Within r2SCAN+rVV10, Sb3O6TeCl (Cm) is found to have an electron mass (along b) of 0.43 m_e, an electron mass (at 4° from a) of 1.4 m_e and an electron mass (at 4° from the normal to the ab plane) of 10 m_e.
Within r2SCAN, BaRhSn3 (I4mm) is found to have a unscreened plasma energy of free electrons of 3.66 eV, a least unscreened plasma energy over polarisations of 3.45 eV, a lowest plasmon of 12.44 eV, a sunlight absorbed by an opaque piece of 41 %, a daylight through a 10 nm film of 29 % and a width of hyperbolic range of 0.00 eV.
Within r2SCAN+rVV10, Bi3SbS6 (P21/m) is found to have a vibrational free energy (50 K) of 27 meV/atom, a vibrational free energy (100 K) of 21 meV/atom, a vibrational free energy (200 K) of -2 meV/atom, a vibrational free energy (298 K) of -37 meV/atom, a vibrational free energy (600 K) of -187 meV/atom and a vibrational free energy (1000 K) of -444 meV/atom.
Within r2SCAN+rVV10, Na2AgPaSe4 (P2/m) is found to have a calculated band gap of 0.56 eV.
Within r2SCAN, Li4TeO5 (P-1) is found to have an elastic constant (C44) of 60.3 GPa, an elastic constant (C55) of 66.3 GPa, an elastic constant (C66) of 51.3 GPa, an elastic constant (C14) of -0.8 GPa, an elastic constant (C15) of 11.0 GPa and an elastic constant (C16) of -4.3 GPa.
Within r2SCAN, Rb3BiPu2O9 (P3m1) is found to have a volume of 16.4 Å³/atom.
Within r2SCAN+rVV10, C15 YRh2 (111)/cubic LuRh2 (111) is found to have a work of separation of 4.76 J/m², a shortest distance across of 2.65 Å and a contact potential of -1.62 eV.
Hf6Pt7Al16 (Fm-3m) was studied in r2SCAN, where its vibrational free energy (50 K) equals 40 meV/atom, its vibrational free energy (100 K) equals 36 meV/atom, its vibrational free energy (200 K) equals 20 meV/atom, its vibrational free energy (298 K) equals -5 meV/atom, its vibrational free energy (600 K) equals -126 meV/atom and its vibrational free energy (1000 K) equals -344 meV/atom.
Free carriers (electrons) in Nb3Ru5B2 (P4/mbm) was studied in r2SCAN + SOC (remark: The undoped crystal's own electrons and holes change the coefficient by 10 μV/K or more up to 10²¹ per cm³ at 300 K, up to 10²¹ at 600 K and up to 10²¹ at 900 K, and the second set's often at heavier doping and lower temperature too. Those values, of which some even have their sign reversed, hang on the overlap, and on giving electrons and holes the same relaxation time. r2SCAN can close a real gap), where its highest power factor over relaxation time (900 K) equals 0.0050 ×10¹⁰ W/(m K² s).
Interstitial Ag (Ag_i) in AgTaS3 (Cmcm) was studied in HSE06, where its transition level above valence band (+1/0) equals 0.36 eV and its transition level below conduction band (+1/0) equals 0.03 eV.
Within r2SCAN, Mg4NiRh5 (P4/mmm) is found to have a net moment of 0.24 μB/atom.
Sr3RhGe3 (Cmcm) was studied in r2SCAN, where its permittivity at 633 nm (ε1) equals 4.1 and its permittivity at 633 nm (ε2) equals 16.